tetragonal NiPtAl2 (space group P4/mmm, #123) (+0.8% uniaxial strain parallel to [001]) was studied in PBEsol, where its average DOS within approximately ±0.2 eV of the Fermi level equals 0.424 states/eV per atom and its average electron speed at the Fermi level equals 6.444 10⁵ m/s.
rock-salt indium monotelluride was studied in rMGGAC, where its average DOS within approximately ±0.2 eV of the Fermi level equals 0.494 states/eV per atom and its average electron speed at the Fermi level equals 8.654 10⁵ m/s.
monoclinic Ag3Zn3Al2 (space group C2/m, #12) was studied in HSE06, where its average DOS within approximately ±0.2 eV of the Fermi level equals 0.205 states/eV per atom.
tetragonal AgIn2Sb (space group P4/mmm, #123) was studied in r2SCAN, where its average DOS within approximately ±0.2 eV of the Fermi level equals 0.404 states/eV per atom and its average electron speed at the Fermi level equals 10.61 10⁵ m/s.
Within r2SCAN, orthorhombic Mg4YSc3Ir2 (space group Amm2, #38) (biaxially strained by -2.25% in the (010) plane) is found to have an average DOS within approximately ±0.2 eV of the Fermi level of 0.466 states/eV per atom, an elastic strain energy of 4.781 meV atom⁻¹ and an average in-plane normal stress (+ tensile, − compressive) of -1.813 GPa.
Co4Cu5Ni (space group P2/m) (+1.6% uniaxial strain along [100], other dimensions held) was studied in PBEsol, where its average DOS within approximately ±0.2 eV of the Fermi level equals 1.116 states/eV per atom, its DOS spin polarization near E_F equals -66.12 %, its maximum local spin moment equals 1.668 μB, its elastic strain energy equals 2.381 meV atom⁻¹ and its axial stress under uniaxial loading (tensile positive) equals 4.630 GPa.
Within PBEsol, orthorhombic NaZnGa2 (space group Cmcm, #63) is found to have an average DOS within approximately ±0.2 eV of the Fermi level of 0.244 states/eV per atom.
an orthorhombic Pt3Cu2In(010) slab (space group Cmmm, #65) (12.1 Å thick film) was studied in PBEsol, where its average DOS within approximately ±0.2 eV of the Fermi level equals 0.396 states/eV per atom.
Cu2GeSSe2 (space group Imm2) was studied in AM05, where its average DOS within approximately ±0.2 eV of the Fermi level equals 0.178 states/eV per atom.
triclinic AgSb3S6 (space group P-1, #2) (at the lattice parameters of AgBi3S6) was studied in HISS, where its average DOS within approximately ±0.2 eV of the Fermi level equals 0.196 states/eV per atom.
Within LDA, C40 tantalum digermanide is found to have an average DOS within approximately ±0.2 eV of the Fermi level of 0.363 states/eV per atom.
Within HSEsol, Ca2CuO3 (space group Immm) is found to have an average DOS within approximately ±0.2 eV of the Fermi level of 0.084 states/eV per atom.
hexagonal BS (boron monosulfide) (space group P6_3mc, #186) was studied in HSE06, where its average DOS within approximately ±0.2 eV of the Fermi level equals 0.256 states/eV per atom.
Within optB86b-vdW, monoclinic Ti3C2 (space group C2/m, #12) is found to have an average DOS within approximately ±0.2 eV of the Fermi level of 0.434 states/eV per atom.
Within HISS+SOC, hexagonal Hf4AlSiC2 (space group P-6m2, #187) (at the lattice parameters of Ti4AlSiC2) is found to have an average DOS within approximately ±0.2 eV of the Fermi level of 0.256 states/eV per atom.
Within OFR2, cubic TiW (space group Fd-3m, #227) is found to have an average DOS within approximately ±0.2 eV of the Fermi level of 1.495 states/eV per atom and an average electron speed at the Fermi level of 4.028 10⁵ m/s.